First-principles data

KV(HPO3)2 (Cmc21) | r2SCAN+U | volume per atom 12.6 A^3/atom
K3NaOs2O9 (P63/mmc) | DFT-r2SCAN | Na-site Vzz -0.08 ×10²¹ V/m² | EFG asymmetry parameter η at the Na site 0.86 | Na quadrupolar coupling magnitude 0.199 MHz | max. NQR freq. (Na) 0.111 MHz
TlVO2(SO4)·3H2O (P21), electrons | HSE06 + spin-orbit coupling | maximum S²σ/τ at 300 K 12 ×10¹⁰ W/(m K² s) | maximum S²σ/τ at 600 K 16 ×10¹⁰ W/(m K² s) | maximum S²σ/τ at 900 K 15 ×10¹⁰ W/(m K² s)
Cd4S2SeTe (Amm2), neutral Cd-on-Te antisite, 32-atom cell, from the pure elements | DFT-PBEsol | energy of formation 2.71 eV
Cd6Se2TeS3 (P1) | DFT-r2SCAN | wavenumber of the lowest-lying optical phonon at the Brillouin zone centre (negative if imaginary) 35.72 cm⁻¹
Sc2TiZnO (P4/mmm) | DFT-r2SCAN | ρλ along the worst axis 30.3 ×10⁻¹⁶ Ω m²
monoclinic zirconia (P21/c), diffusion of interstitial argon, neutral charge state | DFT-HSE06 | Em in the (1 0 0) plane 2.25 eV
a-Al50N50, vanadium atom occupying an aluminum site, site-to-site average | DFT-r2SCAN (remark: the same calculation in HSE06 failed its lab check in oxides; a learned potential made the glass) | transition level ε(+1/+2) measured from the VBM 0.25 eV | transition level ε(0/+1) measured from the VBM 1.13 eV | acceptor ionization energy (-1/0) 2.74 eV
Ni3Pt12Zn (P4/mmm) | DFT-r2SCAN | partial DOS of Ni 3d states at EF per eV and Ni atom 1.90 | partial DOS of Pt 5d states at EF per eV and Pt atom 1.00 | partial DOS of Zn 3d states at EF per eV and Zn atom 0.010
wolframite-type magnesium molybdate | DFT-r2SCAN | enthalpy of formation -2.49 eV per atom; vs observed: MgMoO4 (C2/m): formation enthalpy = -1401.2 kJ/mol, or -2.4205 eV/atom (298 K)
Ga4BAs5 (I-4m2) | DFT-r2SCAN | wavenumber of the lowest-lying optical phonon at the Brillouin zone centre (negative if imaginary) 64.94 cm⁻¹
potassium pentaselenide (110) (C2/m), film 12.3 angstroms in thickness | DFT-PBEsol | surface formation energy 0.16 J m-2
Cu2Nb8O21 (010) (C2/m) | DFT-r2SCAN | VBM depth below vacuum 5.81 eV
YSc4O (Cmcm) | DFT-r2SCAN | hyperbolic window width 0.00 eV | average imaginary part of the interband relative permittivity (800–2500 nm) 29
TiNb2Te6 (C2/m) | DFT-HSE06 | max abs(m) in Nb atomic spheres 0.60 μ_B
YZnSbO (P4/nmm), temperature: 300 K | DFT-r2SCAN | median phonon group velocity (heat-carrying modes, κ_max direction) 1.8 km/s | median relaxation time of heat-carrying phonons along the highest-κ direction 2.3 ps